DFT results

r²SCAN+U predicts that RaVN2F4 in I-4m2 has a volume of the conventional unit cell (Z = 2) of 253.1 Å³.

PET-OMAD-S (machine-learned potential) predicts that L21 ScAg2In has a unit cell volume of 297.5 Å³ and a number of formula units Z of 4.

HSE06 predicts that Ca3MnN3 in P6_3/m has a unit cell volume (14 atoms) of 222.7 Å³.

PBEsol gives L11 NiCu a conventional cell volume (hexagonal axes, Z = 3) of 64.62 Å³.

rev-vdW-DF2 predicts that Zr2TiSe6 in C2/m has a volume of the conventional unit cell (18 atoms) of 431.2 Å³.

HSE06 gives Zr5Co in P4/mmm a cell volume V (6 atoms) of 124.0 Å³ and a volume per atom of 20.66 Å³.

HSE06 gives Zn2SnGeN4 in I-4 a unit cell volume (16 atoms) of 198.0 Å³.

PET-MAD-S 1.6 (machine-learned potential) predicts that ScRh2PtB in P4/mmm has a cell volume V of 70.39 Å³ and a number of atoms in the cell of 5.

AM05 gives Sr2YScNi4Zn2 in C222 a unit cell volume (Z = 2) of 387.1 Å³.

HSE06 predicts that SnSiO4 in Cmmm has a cell volume (12 atoms) of 117.5 Å³.

rVV10 predicts that CsLiCuF4 in P4/mmm has a volume of the unit cell of 112.2 Å³ and a number of formula units Z of 1.

r2SCAN predicts that Mn2AsSb in P-6m2 has a unit cell volume (4 atoms) of 78.72 Å³ and a volume per atom of 19.68 Å³.

r²SCAN+U predicts that Ba2Mn(AsO4)2 in P21/c has a volume of the conventional unit cell of 843.4 Å³, a number of formula units Z of 4 and a volume per atom of 16.22 Å³.

r²SCAN+D4 gives YbIrH7 in P-4 a unit cell volume (Z = 2) of 182.3 Å³ and a volume per atom of 10.13 Å³.

r2SCAN predicts that palmierite-type Sr3V2O8 has a conventional cell volume (hexagonal axes, Z = 3) of 548.2 Å³.

r2SCAN predicts that Cs2Al2O(AsO4)2 in P-1 has a unit cell volume (15 atoms) of 266.2 Å³.

r2SCAN predicts that SnGe2Si5 in P-42m has a volume of the unit cell of 179.0 Å³ and a number of formula units Z of 1.

PBEsol gives MnZnF4 in P-1 (remark: not the ground state) a volume of the conventional unit cell of 289.3 Å³, a number of atoms in the cell of 24 and a volume per atom of 12.06 Å³.

vdW-DF-C09 gives rock-salt SrS in Fm-3m a unit cell volume of 213.6 Å³ and a number of formula units Z of 4.

PBE predicts that EuNi12B6 in R-3m has a cell volume V (hexagonal axes) of 586.5 Å³, a number of atoms in the cell of 57 and a volume per atom of 10.29 Å³.

LDA gives Ba2LaSbO6 in R-3 a cell volume (hexagonal axes, Z = 3) of 465.8 Å³.

r²SCAN+rVV10 gives TlZnMoO4(OH) in Pnma a unit cell volume (Z = 4) of 479.2 Å³.

r2SCAN predicts that ZrMnSi in P-62m has a volume of the unit cell (Z = 3) of 146.9 Å³.

r²SCAN+U predicts that RuV2O5 in P-1 has a cell volume (16 atoms) of 165.6 Å³.